{"compound": "LaFAt2", "space_group": "R3m, rhombohedral", "method": "HSE12s", "calculated direct gap Eg,dir [eV]": 3.105}
{"compound": "L10 CoPt", "system": "2p core orbital of cobalt, reference: CoTe2, in space group 164", "method": "r2SCAN", "binding energy with respect to EF [eV]": 778.25, "XPS chemical shift [eV]": 0.19, "initial-state component of the XPS chemical shift [eV]": 0.92, "final-state part of the XPS binding energy shift [eV]": -0.73}
{"compound": "In2Al2AsSb3", "space_group": "P3m1", "method": "PBEsol+SOC", "formation energy [eV/atom]": -0.12}
{"compound": "Y2Ni4Ga3", "space_group": "Cmce", "method": "r2SCAN", "ħω_p [eV]": 3.37, "root-mean-square Fermi velocity [×10⁵ m/s]": 3.51, "resistivity–mean free path product (ρλ) [×10⁻¹⁶ Ω m²]": 16.1, "min. plasma freq. [eV]": 3.16, "Drude plasma energy (maximum over directions) [eV]": 3.73, "ρ0λ along the best axis [×10⁻¹⁶ Ω m²]": 13.6}
{"compound": "Ta3MoMn8 intermetallic", "space_group": "P3m1, trigonal", "method": "r2SCAN", "largest sphere-integrated spin magnetic moment [μ_B]": 2.82}
{"compound": "Ca4Te3S", "space_group": "P2/c", "method": "r2SCAN+rVV10", "formation energy [eV/atom]": -2.02}
{"compound": "strontium samarium copper sulfide SrSmCuS3", "space_group": "Pnma, orthorhombic", "method": "r2SCAN", "remark": "4f levels left out", "calculated minimum vertical gap between the valence and conduction bands [eV]": 1.45}
{"compound": "η-Nb3Cr3C", "system": "at 600 K", "method": "r2SCAN", "median MFP of heat-carrying phonons [nm]": 57, "median group velocity of heat-carrying phonons [km s⁻¹]": 3.7, "median lifetime of heat-carrying phonons [ps]": 12}
{"compound": "zinc-blende ZnSe", "space_group": "F-43m, cubic", "system": "Ni substitutional on Zn", "method": "r2SCAN with HSE06 band edges", "remark": "further charges may be stable", "number of unpaired electrons (q = +1)": 3, "number of unpaired electrons (q = 0)": 2, "number of unpaired electrons (q = -1)": 1}
{"compound": "yavapaiite-type BaGe(PO4)2", "system": "F substitutional on O, site 4i at 0.32 0 0.88", "method": "r2SCAN with HSE06 band edges", "(1-/1+) defect level above the top of the valence band [eV]": 4.28, "(1-/1+) defect level below the bottom of the conduction band [eV]": 2.26}
{"compound": "TiBi2 intermetallic", "space_group": "Fddd, orthorhombic", "system": "(111)-oriented surface, terminated by Bi over 2 Bi", "method": "r2SCAN", "half the trace of the surface stress tensor (tensile positive) [N/m]": 1.6}
{"compound": "Ba2MgC6O6N6", "space_group": "R-3", "system": "Co on Mg's site", "method": "HSE06", "(0/1+) defect level above the top of the valence band [eV]": 0.75, "(0/1+) defect level below the bottom of the conduction band [eV]": 4.95, "(1-/0) defect level above the top of the valence band [eV]": 4.97, "(1-/0) defect level below the bottom of the conduction band [eV]": 0.73}
{"compound": "strontium bismuth indium oxide Sr2BiIn3O8", "space_group": "R3m, rhombohedral", "method": "r2SCAN", "bandgap pressure coefficient αP [meV/GPa]": 33.0, "calculated dE_g/d ln V [eV]": -3.23, "calculated logarithmic volume derivative of the minimum direct bandgap [eV]": -3.37, "bulk modulus B [GPa]": 97.8}
{"compound": "Sr4Sn4O11", "space_group": "Pm", "system": "electrons", "method": "r2SCAN with spin–orbit coupling", "remark": "The undoped crystal's own electrons and holes change the coefficient by 10 μV/K or more up to 10¹⁹ per cm³ at 600 K and up to 10¹⁹ at 900 K, and the second set's often at heavier doping and lower temperature too. Those values hang on the gap, and on giving electrons and holes the same relaxation time. r2SCAN usually makes a gap too narrow. HSE06 gives these bands a gap of 0.64 eV", "peak τ-scaled power factor σS²/τ at 300 K [×10¹⁰ W/(m K² s)]": 2.7, "peak τ-scaled power factor σS²/τ at 600 K [×10¹⁰ W/(m K² s)]": 7.2, "peak τ-scaled power factor σS²/τ at 900 K [×10¹⁰ W/(m K² s)]": 13}
{"compound": "Sn2TeS3", "space_group": "C2/m", "system": "Sb on Sn's site, site 4g at 0 0.25 0, in the growth that favours it most", "method": "r2SCAN+rVV10 with HSE06 band edges", "defect formation energy of the +1 charge state for EF at the valence band edge [eV]": 0.09, "defect formation energy of the 0 charge state for EF at the valence band edge [eV]": 0.49, "defect formation energy of the -1 charge state for EF at the valence band edge [eV]": 1.08}
{"compound": "MgZr(SO4)3", "space_group": "R3c, rhombohedral", "method": "r2SCAN", "density of states effective mass for electrons [mₑ]": 9.3, "Nc at 300 K [per cm³]": 7.1e+20, "energy separation to the next conduction band [eV]": 0.00, "effective mass of a hole (m*h) [mₑ]": 9.0, "hole DOS mass mdh [mₑ]": 5.7, "300 K effective density of valence-band states NV [per cm³]": 3.4e+20}
{"compound": "SrGeO3", "space_group": "P21/c", "method": "r2SCAN", "elastic constant C46 [GPa]": 14.1}
{"compound": "full-Heusler Ru2VSi", "method": "PBEsol", "V spin moment [μ_B]": 0.74}
{"compound": "Al2MgO4 glass", "system": "N in an interstitial position", "method": "HSE06", "remark": "this method missed its lab check; a learned potential made the glass", "σ[ε_vert(+1→0) − E_VBM] over sites [eV]": 0.77, "σ[ε_vert(0→+1) − E_VBM] over sites [eV]": 0.24, "σ[ε_vert(-1→0) − E_VBM] over sites [eV]": 0.44, "σ[ε_vert(-2→-1) − E_VBM] over sites [eV]": 0.29, "σ[ε_vert(-3→-2) − E_VBM] over sites [eV]": 0.43}
{"compound": "SrSi2O5", "space_group": "Cmce, orthorhombic", "method": "r2SCAN", "average phonon frequency of the Sr atoms [cm^-1]": 140, "average phonon frequency of the Si atoms [cm^-1]": 540, "average phonon frequency of the O atoms [cm^-1]": 533}
{"compound": "goslarite (ZnSO4·7H2O)", "method": "RPBE", "calculated energy band gap [eV]": 4.43}
{"compound": "Lu2MgGe2", "space_group": "P4/mbm", "system": "electrons", "method": "r2SCAN with spin–orbit coupling", "remark": "The undoped crystal's own electrons and holes change the coefficient by 10 μV/K or more up to 10²¹ per cm³ at 300 K, up to 10²¹ at 600 K and up to 10²¹ at 900 K, and the second set's often at heavier doping and lower temperature too. Those values, of which some even have their sign reversed, hang on the overlap, and on giving electrons and holes the same relaxation time. r2SCAN can close a real gap. HSE06 gives these bands no gap", "Seebeck coefficient (1e+18 cm⁻³ doping, 600 K) [μV/K]": 5, "Seebeck coefficient (1e+19 cm⁻³ doping, 600 K) [μV/K]": 5, "Seebeck coefficient (1e+20 cm⁻³ doping, 600 K) [μV/K]": 5, "Seebeck coefficient (1e+21 cm⁻³ doping, 600 K) [μV/K]": 5}
{"compound": "rock-salt strontium oxide", "space_group": "Fm-3m, cubic", "system": "p-type conduction", "method": "PBEsol on HSE06 bands with spin–orbit coupling", "remark": "The power factor isn't converged with the carriers' mesh of wavevectors", "all-valley density-of-states mass m_DOS at 300 K [mₑ]": 3.1, "effective density of states (300 K) [×10¹⁹ per cm³]": 14, "modeled Seebeck coefficient at a carrier concentration of 1 × 10¹⁸ cm⁻³ and 300 K [μV/K]": 620, "highest model-predicted power factor (PF) at 300 K [μW/(cm K²)]": 7.4, "high-frequency dielectric constant": 3.40, "εs": 20.9}
{"compound": "PbInBr2F", "space_group": "Pmmn", "method": "r2SCAN shifted to the HSE06 gap with spin–orbit coupling", "calculated absorption threshold measured from the band-gap energy [eV]": 0.11, "direct absorption onset at α = 10 μm⁻¹ [eV]": 3.09, "direct absorption coefficient at 589 nm [per μm]": 0.00, "ideal solar cell efficiency η (thickness L = 0.5 μm, direct absorption) [%]": 8.2}